Calculated properties

At the optB88-vdW level, monoclinic Sc<sub>6</sub>S<sub>5</sub> (space group C2/m) shows a mean atomic volume of 18.6 A^3/atom. At the r²SCAN+U+rVV10 level, ilmenite-type CuVO<sub>3</sub> (space group R-3) shows a mean atomic volume of 10.0 A^3/atom. According to GFN1-xTB (tight binding), orthorhombic ordered Sn<sub>0.125</sub>Si<sub>0.875</sub> (space group Pmm2) (P = 1 GPa) has a mean atomic volume of 22.7 A^3/atom. At the r²SCAN+rVV10 level, rhombohedral K<sub>3</sub>Sm<sub>3</sub>HfS<sub>8</sub> (space group R-3m) shows a mean atomic volume of 27.4 A^3/atom.